First-principles data

[r2SCAN] Chevrel phase NpMo₆Se₈ in R3̄: mean Bader charge on neptunium atoms = 1.84 e, mean Bader charge on molybdenum atoms = 0.82 e, mean Bader charge on selenium atoms = -0.84 e
[r2SCAN] BaNiGa₄ in Pmma: mean Bader charge on barium atoms = 1.20 e, mean Bader charge on nickel atoms = -0.64 e, mean Bader charge on gallium atoms = -0.14 e
[r2SCAN+rVV10] Cs₇Cd₃Br₁₃ in I4/mcm: mean Bader charge on cesium atoms = 0.85 e, mean Bader charge on cadmium atoms = 1.02 e, mean Bader charge on bromine atoms = -0.69 e
[r2SCAN] Mg₂Ag₂Zn₅Al in P4/mbm: mean Bader charge on magnesium atoms = 1.57 e, mean Bader charge on silver atoms = -1.08 e, mean Bader charge on zinc atoms = -0.32 e, mean Bader charge on aluminum atoms = 0.59 e
[r2SCAN+U] Cs₂HgPu₃O₁₂ in P1̄: mean Bader charge on cesium atoms = 0.92 e, mean Bader charge on mercury atoms = 1.11 e, mean Bader charge on plutonium atoms = 2.77 e, mean Bader charge on oxygen atoms = -0.94 e
[r2SCAN] ErMn2 in P63/mmc: mean Bader charge on erbium atoms = 1.29 e, mean Bader charge on manganese atoms = -0.64 e
[r2SCAN] Sr₂PaN₃ in Fddd: mean Bader charge on strontium atoms = 1.44 e, mean Bader charge on protactinium atoms = 2.48 e, mean Bader charge on nitrogen atoms = -1.78 e
[r2SCAN] CaRhTeO₆ in P312: mean Bader charge on calcium atoms = 1.68 e, mean Bader charge on rhodium atoms = 1.66 e, mean Bader charge on tellurium atoms = 3.36 e, mean Bader charge on oxygen atoms = -1.12 e
[r2SCAN+rVV10] C₁₂H₈CoN₁₀ in C2/m: mean Bader charge on cobalt atoms = 1.33 e, mean Bader charge on carbon atoms = 0.75 e, mean Bader charge on nitrogen atoms = -1.13 e, mean Bader charge on hydrogen atoms = 0.13 e
[r2SCAN+U] MnFe₅(PO₄)₆ in P1: mean Bader charge on manganese atoms = 1.97 e, mean Bader charge on iron atoms = 2.04 e, mean Bader charge on phosphorus atoms = 3.90 e, mean Bader charge on oxygen atoms = -1.48 e
[r2SCAN+rVV10] C₁₆H₁₀AgF₆N₄O₂Sb in P1̄: mean Bader charge on silver atoms = 0.75 e, mean Bader charge on antimony atoms = 3.39 e, mean Bader charge on carbon atoms = 0.29 e, mean Bader charge on oxygen atoms = -1.16 e, mean Bader charge on nitrogen atoms = -1.04 e, mean Bader charge on hydrogen atoms = 0.21 e
[r2SCAN] ScAu₂In₂ in Pmmn: mean Bader charge on scandium atoms = 1.64 e, mean Bader charge on gold atoms = -1.26 e, mean Bader charge on indium atoms = 0.44 e
[r2SCAN] Sr2CuAu6Sn in C2/m: mean Bader charge on strontium atoms = 1.51 e, mean Bader charge on copper atoms = 0.22 e, mean Bader charge on gold atoms = -0.61 e, mean Bader charge on tin atoms = 0.44 e
[r2SCAN] Fe₄SnSb₁₂ in Im3̄: mean Bader charge on iron atoms = 0.08 e, mean Bader charge on tin atoms = 0.43 e, mean Bader charge on antimony atoms = -0.06 e
[r2SCAN] Zr₃Cu₂ in P4/mmm: mean Bader charge on zirconium atoms = 0.84 e, mean Bader charge on copper atoms = -1.27 e
[r2SCAN+rVV10] Tl₂AgBr₂Cl₂ in Pmm2: mean Bader charge on thallium atoms = 0.73 e, mean Bader charge on silver atoms = 0.68 e, mean Bader charge on bromine atoms = -0.47 e, mean Bader charge on chlorine atoms = -0.59 e